Simulation summary

CB electrons in tetragonal In2SnTe in I-42d was studied in r2SCAN+SOC (remark: The undoped crystal's own electrons and holes change the coefficient by 10 μV/K or more up to 10¹⁸ per cm³ at 600 K and up to 10¹⁹ at 900 K, and the second set's often at heavier doping and lower temperature too. Those values hang on the gap, and on giving electrons and holes the same relaxation time. r2SCAN usually makes a gap too narrow. HSE06 gives these bands a gap of 0.19 eV), where its (S²σ/τ)_max at room temperature equals 0.42 ×10¹⁰ W/(m K² s), its (S²σ/τ)_max at T = 600 K equals 2.9 ×10¹⁰ W/(m K² s) and its (S²σ/τ)_max at T = 900 K equals 13 ×10¹⁰ W/(m K² s).
tetragonal Cd(BH4)2 (cadmium borohydride) in P42nm was studied in r²SCAN, where its energy above hull (E_hull) equals 34 meV per atom, its cohesive energy E_c equals 2.95 eV/atom and its mass density equals 2.26 g cm⁻³.
Within r²SCAN, monoclinic KB21H18 in C2 (remark: without LO-TO splitting) is found to have a highest phonon wavenumber at q = 0 (without LO–TO splitting) of 2754 cm^-1.
Within r2SCAN+U, monoclinic Ba2Co2ClF7 in P21/m (evaluated at temperature T = 300 K) is found to have a phonon frequency at which cumulative κ_lat reaches 50% of the total of 43 cm^-1 and a phonon frequency at which cumulative κ_lat reaches 90% of the total of 255 cm^-1.
Within HSE06, orthorhombic BaErCuSe3 in Cmcm (remark: 4f levels left out) is found to have a computed band-gap energy of 1.81 eV.
Within r2SCAN+rVV10, the 121Sb Mössbauer effect in orthorhombic Rb2GeSb2 in Ibam is found to have a Sb isomer shift relative to InSb of -0.18 mm/s, a Sb quadrupole interaction eQV_zz of 16.68 mm/s, a Sb-site V_zz of -38.0 ×10²¹ V/m² and a η_Q(Sb) of 0.71.
The 119Sn Mössbauer effect in monoclinic SrMg3Sn2 in C2/m was studied in r²SCAN, where its average isomer shift relative to CaSnO3 or SnO2 equals 1.94 mm/s.
Within PBEsol, orthorhombic TaMo4N5 in Amm2 is found to have a minimum optical phonon frequency ω_min at the Γ point (imaginary modes negative) of 118.2 cm^-1, an EPC constant λ of 0.893 and an electronic mean free path ℓ at room temperature of 2.867 nm.
Within HSE06+SOC, electrons in HgCdO2 in C2/m is found to have a Seebeck coefficient at room temperature and a carrier concentration of 1e+18 cm⁻³ of -373 uV/K, a Seebeck coefficient at room temperature and a carrier concentration of 1e+19 cm⁻³ of -185 uV/K and a Seebeck coefficient at room temperature and a carrier concentration of 1e+20 cm⁻³ of -55 uV/K.
tetragonal InF (indium monofluoride) in P4/nmm was studied in r2SCAN+rVV10, where its color coordinate L* equals 72, its redness (a*) equals -8, its b* value equals -2 and its C* equals 8.
monoclinic Y3In2Al4 in C2/m was studied in r²SCAN, where its enthalpy of formation equals -0.53 eV/atom.
Within HSE06, the (100) surface of CaZrP in P4/nmm (10.3 Å film) (remark: doubtful: it includes the strain energy of another functional's geometry) is found to have a surface energy of 1.24 J m-2.
Within r²SCAN, the (0 1 0) surface plane of monoclinic NbVC in C2/m (7.5 Å thick film) is found to have a vacuum work function of 3.40 eV.
Within r2SCAN+rVV10 with HSE06 band edges, a film of GeTe(100) [Fm-3m] on GaP(110) [F-43m] is found to have a valence-band edge of GeTe above that of GaP of 1.06 eV and a conduction-band edge of GeTe above that of GaP of -0.873 eV.
monoclinic K2Cu2ThS4 in C2/m was studied in r²SCAN, where its bulk modulus B equals 41 GPa.
Within r2SCAN+rVV10, monoclinic Ag4Te3Se2 in C2/m is found to have an absorptive part of the interband relative permittivity at 3 eV of 7.9 and an absorptive part of the interband relative permittivity at 5 eV of 6.4.
Within r2SCAN+SOC, holes in LaLuO3 in Pnma is found to have a Seebeck coefficient at 900 K and a carrier concentration of 1e+18 cm⁻³ of 848 uV/K, a Seebeck coefficient at 900 K and a carrier concentration of 1e+19 cm⁻³ of 649 uV/K, a Seebeck coefficient at 900 K and a carrier concentration of 1e+20 cm⁻³ of 451 uV/K and a Seebeck coefficient at 900 K and a carrier concentration of 1e+21 cm⁻³ of 255 uV/K.
Within r2SCAN+rVV10, trigonal NaMgNpCl6 in P-31c is found to have a splitting between the top valence band and the next same-spin band of 0.00 eV and a depth of the opposite-spin valence-band top below the VBM of 2.47 eV.
Within r²SCAN, tetragonal SrLa2Sn9 in P4/mmm is found to have a Sr 4d PDOS at E_F (states/eV/Sr atom) of 0.26, a La 5d PDOS at E_F (states/eV/La atom) of 0.46, a La 4f PDOS at E_F (states/eV/La atom) of 0.23, a Sn 5s PDOS at E_F (states/eV/Sn atom) of 0.076 and a Sn 5p PDOS at E_F (states/eV/Sn atom) of 0.45.
tetragonal Zr3CoZn2 in P4/mmm was studied in HSE06 (remark: not the ground state; doubtful), where its electronic DOS in a window of about ±0.2 eV centered on the Fermi energy equals 0.341 states/eV per atom.
Within r²SCAN, orthorhombic MnInCrSe3 in Cmcm is found to have a mean Mn on-site force constant of 103 N/m, a mean In on-site force constant of 24 N/m, a mean Cr on-site force constant of 116 N/m and a mean Se on-site force constant of 99 N/m.
monoclinic Y5MgS6 in C2/m was studied in r²SCAN, where its real permittivity ε′ at 633 nm equals -6.8 and its imaginary part of the relative permittivity at 633 nm equals 3.4.
hexagonal AuRhO2 in P63/mmc was studied in HSE12s, where its electron effective mass m* equals 0.60 m_0.
Within r²SCAN, monoclinic CaNbAl11 in C2/m is found to have an unscreened free-carrier plasma energy ħω_p of 4.35 eV, a minimum unscreened ħω_p over polarizations of 3.47 eV, a first (lowest) plasmon energy of 15.54 eV, a localized surface plasmon resonance quality factor −ε_1/ε_2 at 633 nm of 0.35, a percentage of solar radiation absorbed by an opaque slab of 30 % and a luminous transmittance T_lum for a 10 nm thin film of 11 %.
Measurements on CdS (wurtzite, P63mc) find a surface electron affinity of 4.73 eV. Within HSE06, the (10-10) surface plane of hexagonal CdS (cadmium sulphide) in P63mc (CdS termination above Cd2S2, from the bulk band edges) is found to have a surface electron affinity of 4.58 eV.
Holes in zircon scandium vanadate was studied in r2SCAN+SOC, where its (S²σ/τ)_max at room temperature equals 9.8 ×10¹⁰ W/(m K² s), its (S²σ/τ)_max at T = 600 K equals 27 ×10¹⁰ W/(m K² s) and its (S²σ/τ)_max at T = 900 K equals 42 ×10¹⁰ W/(m K² s).
orthorhombic LaRhSn in Pnma was studied in r²SCAN, where its avg. Im ε_inter for λ from 800 to 2500 nm equals 35.
monoclinic Sr3Ni4Ga2 in C2/m was studied in r²SCAN (remark: metallic, and in good metals electrons carry most of the heat), where its bulk modulus divided by modulus of rigidity equals 2.08, its longitudinal sound velocity equals 3.79 km s⁻¹, its shear wave velocity equals 2.05 km s⁻¹, its v_m equals 2.29 km s⁻¹, its Debye temperature equals 248 K and its κ_ph,min equals 0.58 W/m-K.
Experimentally, SiC (R3m) has a bulk modulus of 224 GPa (15R, XRD). Experimentally, SiC (3C, F-43m) has a pressure slope of the gap of -4 meV/GPa (indirect gap, initial slope at zero pressure, corrected for TO(X) phonon shift, optical absorption). Within r²SCAN, 15R-SiC in R3m is found to have a band gap pressure coefficient of 0.7 meV/GPa, a computed volumetric deformation potential of the energy gap of -0.17 eV, a computed dE_g^dir/d ln V of -0.56 eV and a hydrostatic bulk modulus of 228 GPa.
Within r²SCAN, cubic ScZrNiPt in F-43m is found to have a color coordinate L* of 70, a redness (a*) of 5, a b* value of 6 and a C* of 8.
Within r²SCAN, cubic CuCo4GaS8 in F-43m (remark: signs depend on the cell's orientation) is found to have a 41 component of the linear electro-optic tensor r of -0.69 pm/V.
orthorhombic La3Rh2Cu2Si4 in Immm was studied in r²SCAN, where its elastic modulus c44 equals 67.8 GPa, its elastic modulus c55 equals 66.2 GPa and its elastic modulus c66 equals 82.0 GPa.